First-principles data

We ran r2SCAN+U on CoGaAlO4 in P41 and found that its shear elastic modulus is 102 GPa, its E is 264 GPa, its Poisson's ratio ν is 0.29, its calculated density is 5.32 g/cm^3, its bulk modulus is 214 GPa and its universal anisotropy is 0.39.

When EuCuSF in P4/nmm is calculated with r2SCAN, the magnetization is 1.25 T.

We ran r2SCAN+U on Li₂V(PO₄)F₂ in P2₁/c and found that its calculated density is 2.99 g/cm^3 and its ΔE vs. competing phases is 56 meV per atom.

When SnSc₆Te₁₀ in R3̄m (+1.5% equibiaxial strain in (0001)) is calculated with rVV10, the computed minimum direct band gap is 0.711 eV.